Formula  Symmetry  Case  Functional  Result
GaSb grown at 400 °C (anion share 0.5) with Mg at a doping level of 10^19.62 cm⁻³  -  -  VASP (PBEsol)  log10 of the holes per cm³ 19.62; log10 of the compensating charge per cm³ 13.26; supersaturation 0.0393 eV
Nb3Ba4NaO12  R3m  -  r2SCAN  energy of formation -3.10 eV/atom
CuNa2As  P63/mmc  -  r2SCAN  volume 19.6 Å³/atom
Al4Cs2O7  C2/m  -  r2SCAN  density 3.90 g/cm³; cohesive energy 5.68 eV/atom
ZrHfO4  I-4m2  -1.5% biaxial strain in the (001) plane  PBEsol  mean electron mass 0.66 m_e
Al3Re2Ge  P4mm  -  PBEsol  logarithmic mean energy of the phonons that couple 16.9 meV; London penetration depth without defects 81 nm; coherence length without defects 16 nm; spread of the superconducting gap over the Fermi surface 86 %; product of λ and the phonons' mean square energy 453 meV²
vanadium trialuminide (VAl3)  I4/mmm  using the TaAl3 cell parameters  PBEsol  density of states within about 0.2 eV of the Fermi level 0.233 states/eV per atom; mean Fermi velocity 2.026 10⁵ m/s
Ti3B4Sb  P-6m2  -  r2SCAN  volume 11.1 Å³/atom